Pt3AgAu2 (P-3m1) by r2SCAN -> total DOS at the Fermi energy calculated with SOC 0.46 per eV per atom
Rh4Zn3Sb (rhodium zinc antimonide) (#139) by optB88-vdW (remark: doubtful: it includes the strain energy of another functional's geometry) -> formation energy -0.32 eV per atom
CsAg2CeBr6 (cesium silver cerium bromide) (#146) by r2SCAN+U shifted to the HSE06 gap -> long-wavelength index of refraction 1.88, optical permittivity ε_opt 3.52, optical constant n at 589 nm 1.92, long-wavelength Δn 0.005, birefringence Δn at 589 nm 0.007, Abbe no. 25
a-Sb11Te50Se39 by r2SCAN+rVV10 (remark: a learned potential made the glass; this method failed its lab check; its conductivities tend to be low) -> Allen-Feldman thermal conductivity at 100 K 0.141 W/m-K, Allen-Feldman thermal conductivity at 150 K 0.147 W/m-K, Allen-Feldman thermal conductivity at 200 K 0.149 W/m-K, Allen-Feldman thermal conductivity at 250 K 0.150 W/m-K, Allen-Feldman thermal conductivity at 400 K 0.151 W/m-K, Allen-Feldman thermal conductivity at 500 K 0.152 W/m-K
Ag3FSe3Te (#160) by SevenNet-0 (machine-learned potential) -> formation energy -0.35 eV per atom
Hf4Ru3Rh intermetallic (#47) by r2SCAN -> abs. cross section per particle volume (small sphere in water, 400–700 nm) 12 μm²/μm³, abs. cross section per particle volume (small sphere in water, 700–1350 nm) 6.1 μm²/μm³
BaPtO2 (barium platinum oxide) (#63) by r2SCAN -> distance between the nearest platinum and oxygen atoms 2.05 Å, distance between the nearest barium and oxygen atoms 2.67 Å
TaNb6Ga (Pm-3) by r2SCAN -> interband part of Im ε(ω) at a photon energy of 3 eV 16, interband part of Im ε(ω) at a photon energy of 5 eV 11
C2H8Cl6CuNZr (#14) by r2SCAN+rVV10 -> hole effective mass along [010] 19 mₑ, hole eff. mass (6° from a) 19 mₑ
CuGa2O12Se4 (#14) by r2SCAN+U+rVV10 -> E_hull 0.0 meV atom⁻¹, mass density 4.61 g/cm³
Ta3CoB7 (tantalum cobalt boride) (#63) by r2SCAN -> ρ × λ (worst axis) 16.4 ×10⁻¹⁶ Ω m²
Cs3PaSn2Te6 (C2/m) by r2SCAN+rVV10 -> E_hull 0.0 meV atom⁻¹, cohesive energy (E_coh) 3.55 eV per atom, mass density 5.62 g/cm³, E_form (SOC) -0.956 eV per atom
CuMgAs (copper magnesium arsenide) (#186) by PBEsol -> lowest optical phonon frequency at Γ (imaginary shown as negative) 19.38 cm^-1
Cu3Te4Cl4 (Fddd) by HSE06 -> theoretical smallest direct band-gap energy E_g,dir 0.41 eV
LiYP4O12 (C2/c) by r2SCAN (remark: without LO-TO splitting) -> ω_max(Γ) 1323 cm^-1
Y3SnN (yttrium tin nitride) (#221) by r2SCAN -> interband ε_2 averaged over 800–2500 nm 15
Ca2Pd5Bi3 (Cmc21) by r2SCAN -> N(E_F) 0.37 per eV per atom
cesium manganese bromide (#194), (0001)-plane biaxial strain: +2%, cell clamped out of plane by HISS (remark: not the ground state) -> CBM effective mass 1.03 mₑ
VFeP (vanadium iron phosphide) (#62) by r2SCAN -> modulus of rigidity 138 GPa, E 345 GPa
TmPtAs (thulium platinum arsenide) (#194) by r2SCAN -> total DOS at the Fermi energy calculated with SOC 0.21 per eV per atom
CaAg2Se2 (calcium silver selenide) (#164), (11-20) facet, film thickness 8.6 Å by r2SCAN -> surface energy σ 0.57 J m⁻²
BeCN2 (I-4m2), interstitial N by r2SCAN with HSE06 band edges -> no. of unpaired electrons for defect charge +1 0.00, no. of unpaired electrons for defect charge 0 1, no. of unpaired electrons for defect charge -1 0.00, no. of unpaired electrons for defect charge -2 1, no. of unpaired electrons for defect charge -3 0.00
NiMnF6 (nickel manganese fluoride) (#148) by r2SCAN+U -> formation energy -2.46 eV per atom
La2Pt4Zn3Al (P-4m2) by r2SCAN (remark: metallic, and in good metals electrons carry most of the heat) -> Pugh's ratio B/G 4.53, v_l 3.77 km/s, transverse speed of sound 1.56 km/s, v_m 1.76 km/s, Θ_D 196 K, minimum lattice contribution to the thermal conductivity 0.53 W/m-K
HfRuGe2 (hafnium ruthenium germanide) (#55) by r2SCAN -> N(E_F) 0.36 per eV per atom
Fe3Ge (iron germanide) (#59) by r2SCAN -> interband part of Im ε(ω) at a photon energy of 0.5 eV 75, interband part of Im ε(ω) at a photon energy of 0.75 eV 51, interband part of Im ε(ω) at a photon energy of 1 eV 34, interband part of Im ε(ω) at a photon energy of 1.25 eV 25, interband part of Im ε(ω) at a photon energy of 1.5 eV 21, interband part of Im ε(ω) at a photon energy of 2 eV 18
lithium metasilicate (#36), (110) facet, film thickness 14.0 Å by HSE06@PBE -> theoretical smallest valence-to-conduction band gap at the same k-point 5.947 eV
CaReF6 (calcium rhenium fluoride) (#148), (11-20) biaxial strain, ε = +1% by HSE06 -> theoretical band-gap energy 4.03 eV
BaAu3Zn2 intermetallic (#63) by r2SCAN -> CIE L* 83, redness (a*) -2, b* (CIELAB color) 7, CIELAB chroma C* 7
AsNiO2 (#1) by r2SCAN+U -> elastic stiffness C45 7.5 GPa, elastic stiffness C46 9.5 GPa, elastic stiffness C56 -0.8 GPa
Sc4GaO (scandium gallium oxide) (#63) by phonons alone in r2SCAN, at 300 K -> electronic mean free path ℓ at room temperature from r²SCAN, with any spin–orbit coupling correction included 2.7 nm, phonon-limited electrical resistivity at room temperature 99.39 uOhm cm
BNNiPa (#129) by r2SCAN -> plasma energy ħω_p 2.62 eV, rms Fermi velocity ⟨v_F²⟩^(1/2) 3.16 ×10⁵ m/s, ρλ 24.0 ×10⁻¹⁶ Ω m², lowest Drude plasma frequency 0.76 eV, Drude plasma energy (maximum over directions) 3.16 eV, ρλ product along the best axis 16.6 ×10⁻¹⁶ Ω m²